Computed values

r2SCAN meta-GGA run on CrTl3Na3O8 in No. 166 finished: energy above hull = 137 meV/atom, cohesive energy = 3.73 eV/atom, density = 7.05 g/cm³, formation energy with spin-orbit coupling = -1.332 eV/atom
r²SCAN+rVV10 run on SnS on GaTe finished: binding energy = 15.94 meV/Å², spacing = 3.536 Å, interface dipole = 0.071 eV